{"compound": "Y4InSe3", "space_group": "I4/mmm", "method": "PET-OMat-S (machine-learned potential)", "remark": "without LO-TO splitting", "highest Γ-point phonon frequency [1/cm]": 196}
{"compound": "ScZrZn6", "space_group": "P-6m2, No. 187", "method": "PBEsol", "remark": "without LO-TO splitting", "highest Γ-point phonon frequency [1/cm]": 261}
{"compound": "Ag2SbAlTe4", "space_group": "I-4, No. 82", "method": "BEEF-vdW", "remark": "without LO-TO splitting", "highest Γ-point phonon frequency [1/cm]": 274}
{"compound": "copper cobalt tin sulfide", "space_group": "I-42m, No. 121", "method": "r²SCAN", "remark": "without LO-TO splitting", "highest Γ-point phonon frequency [1/cm]": 343}